Computed values

Na3MgRu2O6 (P-1)
functional: DFT-r2SCAN
electron DOS mass mde: 7.8 m_e
Nc at 300 K: 5.4e+20 per cm³
energy distance to the next-lowest conduction band with the same spin orientation: 0.31 eV
hole effective mass mh*: 29 m_e
valence-band density-of-states effective mass: 21 m_e
effective valence band density of states (300 K): 2.4e+21 per cm³

SrCa4Zn (P4/mmm)
functional: DFT-r2SCAN
Vzz(Sr): -2.73 ×10²¹ V/m²
quadrupole asymmetry parameter for strontium: 0.00
size of the Sr NMR quadrupolar coupling CQ: 20.1 MHz
max. NQR freq. (Sr): 3.35 MHz
Vzz(Zn): 0.20 ×10²¹ V/m²
quadrupole asymmetry parameter for zinc: 0.00

Ba2Ca3Al5Sn (P-6m2)
functional: DFT-r2SCAN
5d-projected local density of states at the Fermi level per eV per barium atom: 0.15
3d-projected local density of states at the Fermi level per eV per calcium atom: 0.24
3p-projected local density of states at the Fermi level per eV per aluminum atom: 0.27
5s-projected local density of states at the Fermi level per eV per tin atom: 0.010
5p-projected local density of states at the Fermi level per eV per tin atom: 0.20

MgGa2S4 (I-4)
functional: DFT-r2SCAN
Fröhlich polaron constant α of conduction electrons: 0.766
polaronic binding energy of a conduction electron: 33 meV
e⁻ polaron eff. mass: 0.34 m_e
hole Fröhlich parameter αh: 1.70
E_bind of the hole polaron: 75 meV
effective LO phonon energy ħω_LO: 43 meV

Sc2Fe17C2 (C2/m)
functional: DFT-r2SCAN
Vzz(Sc): 2.85 ×10²¹ V/m²
quadrupole asymmetry parameter for scandium: 0.71
size of the Sc NMR quadrupolar coupling CQ: 15.2 MHz
max. NQR freq. (Sc): 3.08 MHz
Vzz(C): 0.75 ×10²¹ V/m²
quadrupole asymmetry parameter for carbon: 0.68

ScLu2AlO6 (C2/m)
functional: r²SCAN+D3(BJ)-ATM
E_f: -3.68 eV/atom

GaSnO(BO3) (Pnma)
functional: r²SCAN shifted to the HSE06 gap
E_onset (direct absorption, α = 1/μm): 4.47 eV
calculated onset–gap separation (E_onset − E_gap): 0.50 eV
E_onset (direct absorption, α = 10/μm): 4.50 eV
absorption coefficient at 589 nm from direct transitions: 0.00 per μm
ideal solar cell efficiency for a 0.5 μm thick absorber with direct absorption only: 0.0 %

SrAg2O2 (I4_1/amd)
functional: DFT-r2SCAN
energy above the convex hull: 49 meV per atom
crystal binding energy relative to isolated atoms: 3.92 eV/atom
mass per unit volume: 6.68 g/cm^3

Cd3Se2S (Cmc21), (100) surface
functional: r²SCAN+rVV10
E_vac − E_VBM: 6.19 eV

Ti3CSb (Cmcm)
functional: r²SCAN+rVV10
mass per unit volume: 6.08 g/cm^3
crystal binding energy relative to isolated atoms: 5.85 eV/atom
DOS at the Fermi level: 0.544 per eV per atom

Ge3C (P3m1)
functional: PET-MAD-S 1.6 (machine-learned potential)
E_f: 0.56 eV/atom

Mg3Au4Al2 (C2/m)
functional: DFT-r2SCAN
σ_abs/V for a small spherical nanoparticle in water at λ = 400–700 nm: 14 μm²/μm³
σ_abs/V for a small spherical nanoparticle in water at λ = 700–1350 nm: 3.1 μm²/μm³

SrIrGe2Si (I4mm)
functional: DFT-r2SCAN
Vzz(Sr): 2.35 ×10²¹ V/m²
quadrupole asymmetry parameter for strontium: 0.00
size of the Sr NMR quadrupolar coupling CQ: 17.3 MHz
max. NQR freq. (Sr): 2.88 MHz
Vzz(Ge): 15.7 ×10²¹ V/m²
quadrupole asymmetry parameter for germanium: 0.13

Co2FeS4 (P4_122)
functional: DFT-HSE06
calculated direct gap Eg^dir: 0.77 eV

NaFe4In2SbO12 (Pmma), neutral O vacancy
functional: r²SCAN+U
vacancy formation energy of the most electronegative element: 3.30 eV
net magnetic moment of the vacancy supercell relative to the pristine supercell: 0.00 μB

LiBa2Pd4Bi3 (P-4m2)
functional: r²SCAN+rVV10
spectral position of the reflectivity minimum: 400 nm
R at the reflectance dip: 33 %

BaScZn (P4/mmm)
functional: OFR2
density of states within about 0.2 eV of the Fermi energy: 1.402 states/eV per atom

Sr4Pd5As5 (Cmcm)
functional: DFT-r2SCAN
E_f: -1.01 eV/atom

PdAu5In2 (Pbam)
functional: DFT-r2SCAN
4d-projected local density of states at the Fermi level per eV per palladium atom: 0.34
5d-projected local density of states at the Fermi level per eV per gold atom: 0.10
5s-projected local density of states at the Fermi level per eV per indium atom: 0.11
5p-projected local density of states at the Fermi level per eV per indium atom: 0.49

V3Mn8Al (P3m1)
functional: DFT-r2SCAN
magnetization M: 0.22 μ_B/atom

RbAgCuTaS4 (Ama2)
functional: DFT-r2SCAN
mean atomic volume: 26.5 A^3/atom

CuNiV4O12 (P-1), temperature: 300
functional: r²SCAN+U
remark: without scattering by spins
phonon thermal conductivity κph in the direction where it is highest, from the Boltzmann equation with r2SCAN+U at 300 K: 5.52 W/mK
average lattice thermal conductivity of the isotopically pure crystal at 300 K (BTE, r2SCAN+U): 4.04 W/mK
BTE-calculated LTC along the a axis at 300 K using r2SCAN+U: 3.86 W/mK
lattice thermal conductivity along the b axis at 300 K (BTE, r2SCAN+U): 5.48 W/mK
κph ∥ c (300 K, BTE, r2SCAN with Hubbard U): 3.48 W/mK

interstitial F at the NiSi0.5Ge0.5(10-1)/Si0.5Ge0.5(111) interface, 0.94×10¹⁴/cm²
functional: DFT-r2SCAN
remark: another sort of site lies lower; an idealized interface; this method failed its lab check
segregation energy from bulk Si0.5Ge0.5: -1.41 eV
segregation energy from bulk NiSi0.5Ge0.5: -2.72 eV

Sr3EuRhO6 (R-3c)
functional: DFT-r2SCAN
highest spin moment in any atom-centred sphere: 6.05 μB

Ni2Pt5Cu2 (C2/m)
functional: DFT-r2SCAN
magnetisation μ0M: 0.31 T
spin polarisation P(EF): -51 %

MgAl2Se4 (P-42m)
functional: SG4
calculated max. energy gap near EF: 2.045 eV
calculated energy gap between occupied and unoccupied states: 2.045 eV

ordered Cd0.75Zn0.25Te (P-43m), Cd-on-Zn antisite (CdZn), at the allowed chemical potentials that minimize its formation energy
functional: r²SCAN+rVV10 with HSE06 band edges
formation energy in the 0 charge state with the Fermi level at the valence band maximum: -0.04 eV

SrCaMoTe4 (P2/m)
functional: DFT-r2SCAN
mean atomic volume: 32.3 A^3/atom

InGa4Bi (P6/mmm), (11-20) surface, 7.1-Å-thick slab
functional: DFT-PBEsol
E_surf: 0.45 J/m^2

Rb2SrP2O6 (C2/m)
functional: DFT-r2SCAN
specific heat at constant volume at 298 K: 0.490 J/g·K

LaZn9Al2 (I41/amd)
functional: DFT-r2SCAN
spectral reflectance R(λ) at 450 nm: 70 %
spectral reflectance R(λ) at 550 nm: 70 %
spectral reflectance R(λ) at 633 nm: 71 %
spectral reflectance R(λ) at 650 nm: 71 %

RuAl2 (Fddd), -2% (001) biaxial strain
functional: PET-MAD-S 1.6 (machine-learned potential)
remark: without LO-TO splitting
highest-frequency Γ mode without LO–TO splitting: 476 1/cm